[r2SCAN] Hf₄CN (space group I4₁md): energy above hull = 38 meV/atom, cohesive energy = 7.35 eV/atom, states at Fermi level = 0.42 per eV per atom, unenhanced Sommerfeld coefficient = 6.00 mJ/(mol K²), density = 12.95 g/cm³, formation energy with spin-orbit coupling = -1.044 eV/atom